## ZnCu3Ca2Ge4 in P-4m2
DFT-r2SCAN results
interband contribution to ε_2 at 0.5 eV: 71
interband contribution to ε_2 at 0.75 eV: 31
interband contribution to ε_2 at 1 eV: 20
interband contribution to ε_2 at 1.25 eV: 19
interband contribution to ε_2 at 1.5 eV: 16
interband contribution to ε_2 at 2 eV: 7.1